DFT results

- IrO₈Ru₃ in P2/m: LDA conventional cell volume 121.2 Å³, number of formula units Z 1
- Bi₂SSb₂Se₃Te₂ in Cm: PET-OMAD-S+D3(BJ) (machine-learned potential) conventional cell volume (40 atoms) 1072 Å³
- Cs₄K₂PSb in P6̄m2: PBEsol conventional cell volume 355.3 Å³, number of formula units Z 1
- CsGa2RuO6 in Cmcm: r2SCAN+rVV10 conventional cell volume 645.2 Å³, number of formula units Z 4, volume per atom 16.13 Å³